DFT-PBEsol gives AcInOS2 in P4/nmm a unit-cell volume (10 atoms) of 216.5 Å³.
DFT-r2SCAN gives Au4 Pt1 in I4/m a cell volume (Z = 2) of 170.1 Å³.
r2SCAN+rVV10 predicts that H4 Mg2 Os1 in Cmcm has a unit-cell volume of 280.8 Å³ and a number of atoms in the cell of 28.
vdW-DF-C09 gives Re1 S6 V2 in Cm a cell volume of 291.6 Å³ and a number of atoms in the cell of 18.
DFT-PBE gives ordered Ga<sub>0.25</sub>Al<sub>0.75</sub>As in P-4m2 a unit cell volume of 188.8 Å³ and a number of atoms in the cell of 8.
r2SCAN+D3(BJ) predicts that zinc-blende ZnSe has a unit cell volume (Z = 4) of 178.9 Å³.
SevenNet-l3i5 (machine-learned potential) gives Sc2ZrO in P63/mmc (remark: doubtful: it relaxed to a cell whose proportions differ from the given one's by over 8%) a unit cell volume of 127.9 Å³ and a number of atoms in the cell of 8.
DFT-PBEsol predicts that Cs2 F5 O1 Rb1 Ta1 in I4mm has a conventional cell volume of 410.1 Å³ and a number of formula units Z of 2.
DFT-r2SCAN gives Ge3 Se4 Sn1 in I4/mmm a cell volume of 375.7 Å³ and a number of formula units Z of 2.
PET-MAD-S 1.6 (machine-learned potential) predicts that PbSnSTe in P4/mmm has a unit-cell volume of 120.9 Å³ and a number of atoms in the cell of 4.
DFT-r2SCAN gives Al2 W1 in Cmmm a cell volume of 179.7 Å³ and a number of atoms in the cell of 12.
DFT-r2SCAN gives Ir7 Mo1 in Fm-3m a unit cell volume (32 atoms) of 459.2 Å³.
DFT-r2SCAN gives Fe2 Ge1 in Cmcm a unit-cell volume of 151.7 Å³ and a number of atoms in the cell of 12.
HSEsol gives BiScO3 in R3c a volume of the unit cell (hexagonal axes, Z = 6) of 402.6 Å³ and a volume per atom of 13.42 Å³.
DFT (LDA) gives Al2 C1 in P-3m1 a unit cell volume (Z = 1) of 36.03 Å³ and a volume per atom of 12.01 Å³.
PET-MAD-S 1.6 (machine-learned potential) gives Al1 Ga1 In1 P3 in P3m1 a volume of the unit cell (Z = 2) of 265.6 Å³ and a volume per atom of 22.13 Å³.